Calculated properties

Calculations on SrLaCu$_{2}$Si$_{2}$(10$\bar{1}$0) [P$\bar{3}$m1] (top layer Cu (out of CuSi), then Si (out of CuSi) and SrLa) with DFT (r2SCAN) yield a workfunction of 3.80 eV.

With DFT-PBEsol, we obtain for YTh$_{2}$H$_{6}$ [P$\bar{3}$m1] a formation enthalpy of -0.62 eV atom⁻¹.

With DFT (r2SCAN), we obtain for La$_{2}$AgCuO$_{2}$Se$_{2}$ [P$\bar{4}$m2] (remark: has imaginary modes) a high-frequency dielectric constant of 6.88, a RI of 2.62, a n$_{max}$ − n$_{min}$ of 0.125, a below-bandgap Fresnel reflectance of 0.201, an electronic polarizability α$_{e}$ of 24.2 Å³ per formula unit and a highest polar LO phonon frequency of 532 cm⁻¹.

Calculations on Ca12CrV7O32 [P1] with hybrid DFT (HSE06) yield a calculated bandgap of 2.62 eV.

With r2SCAN+rVV10 shifted to the HSE06 gap, we obtain for SrN2I2 [C2/m] a refractive index extrapolated to infinite wavelength of 1.72, a high-frequency dielectric constant of 2.95, a refractive index at 589 nm of 1.76, a static electronic birefringence of 0.074, a birefringence value (Δn) at λ = 589 nm of 0.079 and a reciprocal dispersive power of 27.

Calculations on monoclinic UY2Tl2Te6 [C2/m, No. 12] with r2SCAN+rVV10 yield an electron effective mass of 4.60 m_e.

Calculations on melt-quenched amorphous 40.8Al$_{2}$O$_{3}$–33.3ZrO$_{2}$–14.2K$_{2}$O–11.7B$_{2}$O$_{3}$ (mol%) with r2SCAN+rVV10 (remark: a learned potential made the glass; this method failed its lab check; its conductivities tend to be low) yield an Allen-Feldman thermal conductivity at 600 K of 0.933 W/mK.

With r2SCAN+U, we obtain for MgCrP$_{4}$O$_{12}$ [C2/c] a rate of change of the band gap with pressure of -2.7 meV/GPa, a calculated V(dE_g/dV) of 0.18 eV, a calculated hydrostatic deformation potential of the lowest direct gap (dE/d ln V) of -0.01 eV, a normalized volume derivative of the magnetic moment, (V/M)(dM/dV) of 0.02 and an inverse volume compressibility of 64.9 GPa.

With DFT (r2SCAN), we obtain for Y$_{3}$Os [Pnma] (remark: metallic, and in good metals electrons carry most of the heat) a bulk modulus divided by modulus of rigidity of 2.15, a longitudinal wave velocity of 3.92 km/s, a shear sound velocity of 2.10 km/s, an average speed of sound of 2.34 km/s, a T$_{Debye}$ of 233 K and a minimum lattice thermal conductivity κ$_{min}$ of 0.50 W/mK.

Calculations on WPdPt$_{14}$ [P4/mmm] with DFT (r2SCAN) yield a g(E$_{F}$) of 1.25 per eV per atom.

Calculations on MgCdS$_{2}$ [Pc] with DFT (r2SCAN) yield an average distance between S and its 4 nearest neighbours of 2.513 Å.

With r2SCAN with HSE06 band edges, we obtain for substitutional nitrogen on the oxygen site in La$_{3}$SbO$_{3}$ [C2/m] (Wyckoff 4i, at 0.34 0 0.99 in direct coordinates) an acceptor ionization energy (0/-1) of 0.01 eV and a (0/-1) CTL below the CBM of 1.29 eV.

Calculations on WRe$_{2}$S$_{5}$Te [Cm] with r2SCAN+D3(BJ) yield an avg. NN distance at the Re site (6 neighbors) of 2.440 Å.

Calculations on the chlorine-silver pair ($\mathrm{Cl_{O}}$–$\mathrm{Ag_{Zn}}$) in zinc(II) oxide with hybrid DFT (HSE06) (remark: shallow levels aren't counted) yield a highest stable charge state q$_{max}$ of 1 e and a most negative stable charge state of 0 e.

With r2SCAN+rVV10 with HSE06 band edges, we obtain for a missing potassium atom in KNaTe [Pnma] (remark: further charges may be stable) an emission bandwidth at 300 K for electron capture by a center of charge 0 of 0.37 eV.

With MACE-MPA-0+D3(BJ) (machine-learned potential), we obtain for HfTi$_{2}$SnS$_{8}$ [P3m1] (at 1 GPa) a volume per atom of 20.0 Å^3/atom.